Formula	Space group	System	Method	Remark	Result
hexagonal antiperovskite Ba3SbN	-	O substitutional on N	HSE06 hybrid DFT	-	charge-state transition level (1+/0) referenced to the VBM 1.43 eV; donor ionization energy (1+/0) 0.00 eV
YMgInS4	#74	vacant S site, Wyck. 8h, x/a = 0, y/b = 0.02, z/c = 0.25	r²SCAN with HSE06 band edges	further charges may be stable	charge-state transition level (2+/0) referenced to the VBM 1.47 eV; charge-state transition level (2+/0) under the CBM 0.25 eV
BiCuW2O8	#2	vacant Bi site	r²SCAN with HSE06 band edges	further charges may be stable	charge-state transition level (2-/3-) referenced to the VBM 0.59 eV; charge-state transition level (2-/3-) under the CBM 1.76 eV
In2AlN3	#36	O substitutional on N, 8b position, fractional coordinates 0.15, 0.18, 0.6	HSE06 hybrid DFT	-	charge-state transition level (1+/0) referenced to the VBM 2.04 eV; donor ionization energy (1+/0) 0.02 eV
bismuth triiodide (BiI3)	#162	Zr substitutional on Bi	HSE06 hybrid DFT	-	charge-state transition level (1+/0) referenced to the VBM 2.05 eV; donor ionization energy (1+/0) 0.83 eV; acceptor ionization energy (0/1-) 2.57 eV; charge-state transition level (0/1-) under the CBM 0.31 eV; charge-state transition level (1-/3-) referenced to the VBM 2.68 eV; charge-state transition level (1-/3-) under the CBM 0.20 eV
SrO3	#41	N substitutional on O, Wyckoff site 4a, x = 0, y = 0, z = 0.47	r²SCAN with HSE06 band edges	-	charge-state transition level (1+/0) referenced to the VBM 1.21 eV; donor ionization energy (1+/0) 3.27 eV; acceptor ionization energy (0/1-) 3.06 eV; charge-state transition level (0/1-) under the CBM 1.43 eV
BaCaMgSbP	Cmc21	Mg vacancy	HSE06 hybrid DFT	further charges may be stable	charge-state transition level (3+/2+) referenced to the VBM 0.09 eV; charge-state transition level (3+/2+) under the CBM 1.21 eV; charge-state transition level (2+/2-) referenced to the VBM 0.20 eV; charge-state transition level (2+/2-) under the CBM 1.10 eV
monoclinic hafnium oxide	#14	pair made of a Ba substitutional on Hf and interstitial Li	HSE06 hybrid DFT	the host may rearrange around Ba_Hf–Li_i(+1)	charge-state transition level (1+/1-) referenced to the VBM 1.39 eV; charge-state transition level (1+/1-) under the CBM 4.30 eV
Na14Mg2Te9	#147	Al substitutional on Mg	DD-RSH-CAM	further charges may be stable	charge-state transition level (1+/0) referenced to the VBM 3.54 eV; donor ionization energy (1+/0) 0.48 eV; acceptor ionization energy (0/1-) 3.58 eV; charge-state transition level (0/1-) under the CBM 0.44 eV
RTP (rubidium titanyl phosphate)	-	Nb substitutional on Ti, Wyckoff site 4a, x = 0.13, y = 0.5, z = 0.57	HSE06 hybrid DFT	-	charge-state transition level (1+/0) referenced to the VBM 3.99 eV; donor ionization energy (1+/0) 0.80 eV
Mg2(SeO3)F2	#62	S substitutional on F	HSE06 hybrid DFT	-	charge-state transition level (3+/2+) referenced to the VBM 0.86 eV; charge-state transition level (3+/2+) under the CBM 5.95 eV; charge-state transition level (2+/1+) referenced to the VBM 1.33 eV; charge-state transition level (2+/1+) under the CBM 5.48 eV; charge-state transition level (1+/0) referenced to the VBM 2.27 eV; donor ionization energy (1+/0) 4.54 eV
Zn2MoO4(TeO3)	#4	Mo-on-Te antisite	r²SCAN with HSE06 band edges	-	charge-state transition level (2+/1+) referenced to the VBM 2.61 eV; charge-state transition level (2+/1+) under the CBM 2.19 eV; charge-state transition level (1+/0) referenced to the VBM 3.41 eV; donor ionization energy (1+/0) 1.39 eV; acceptor ionization energy (0/1-) 4.21 eV; charge-state transition level (0/1-) under the CBM 0.59 eV
orthorhombic perovskite praseodymium indate	-	Mg substitutional on Pr	r²SCAN with HSE06 band edges	4f levels left out	acceptor ionization energy (0/1-) 0.77 eV; charge-state transition level (0/1-) under the CBM 3.44 eV
AgHg2AlS4	#121	La substitutional on Hg	DD-RSH-CAM	-	charge-state transition level (1+/0) referenced to the VBM 1.99 eV; donor ionization energy (1+/0) 0.00 eV
ordered Mg0.75Zn0.25Te	#215	vacant Te site	HSE06 hybrid DFT	-	charge-state transition level (2+/0) referenced to the VBM 1.50 eV; charge-state transition level (2+/0) under the CBM 1.32 eV; acceptor ionization energy (0/1-) 2.56 eV; charge-state transition level (0/1-) under the CBM 0.26 eV; charge-state transition level (1-/2-) referenced to the VBM 2.61 eV; charge-state transition level (1-/2-) under the CBM 0.21 eV
CdBeS2	#33	native S interstitial	HSE06 hybrid DFT	-	charge-state transition level (2+/1+) referenced to the VBM 0.57 eV; charge-state transition level (2+/1+) under the CBM 3.02 eV; charge-state transition level (1+/0) referenced to the VBM 0.64 eV; donor ionization energy (1+/0) 2.96 eV; charge-state transition level (0/2-) referenced to the VBM 3.25 eV; charge-state transition level (0/2-) under the CBM 0.35 eV
lanthanum oxytelluride (La2O2Te)	#139	N substitutional on Te	r²SCAN with HSE06 band edges	-	charge-state transition level (1+/1-) referenced to the VBM 1.71 eV; charge-state transition level (1+/1-) under the CBM 1.07 eV
palladium nitrate (Pd(NO3)2)	#14	vacant O site, 4e site (0.33, 0.19, 0.96)	HSE06 hybrid DFT	-	acceptor ionization energy (0/1-) 3.30 eV; charge-state transition level (0/1-) under the CBM 0.24 eV
calcium pyrovanadate (Ca2V2O7)	#12	Ni substitutional on vanadium	HSE06 hybrid DFT	-	charge-state transition level (1-/2-) referenced to the VBM 2.27 eV; charge-state transition level (1-/2-) under the CBM 2.51 eV; charge-state transition level (2-/3-) referenced to the VBM 4.30 eV; charge-state transition level (2-/3-) under the CBM 0.48 eV
stibioclaudetite (SbAsO3)	-	native Sb interstitial	r²SCAN+rVV10 with HSE06 band edges	-	charge-state transition level (3+/1+) referenced to the VBM 1.85 eV; charge-state transition level (3+/1+) under the CBM 2.65 eV; charge-state transition level (1-/3-) referenced to the VBM 3.96 eV; charge-state transition level (1-/3-) under the CBM 0.54 eV
ordered Mg0.5Zn0.5Se	#31	vacant Se site, Wyckoff site 2a, x = 0, y = 0.43, z = 0.13	r²SCAN+rVV10 with HSE06 band edges	further charges may be stable	charge-state transition level (2+/0) referenced to the VBM 1.51 eV; charge-state transition level (2+/0) under the CBM 1.50 eV; charge-state transition level (0/2-) referenced to the VBM 2.83 eV; charge-state transition level (0/2-) under the CBM 0.18 eV
Cu2HgGeTe2Se2	#5	Mg substitutional on Cu	HSE06 hybrid DFT	further charges may be stable	charge-state transition level (1+/0) referenced to the VBM 0.42 eV; donor ionization energy (1+/0) 0.00 eV
perovskite strontium hafnium sulfide	#62	Eu substitutional on Sr	HSE06 hybrid DFT	-	charge-state transition level (1+/0) referenced to the VBM 0.79 eV; donor ionization energy (1+/0) 1.54 eV
BaBi2B4O10	P21/c	Si on B's site, site 4e at 0.22 0.58 0.33	r²SCAN with HSE06 band edges	-	charge-state transition level (1+/0) referenced to the VBM 3.54 eV; donor ionization energy (1+/0) 1.16 eV